## MgZnTe₂ [P4̄m2]
r2SCAN+D4 results
unit cell volume: 245.9 Å³
number of formula units Z: 2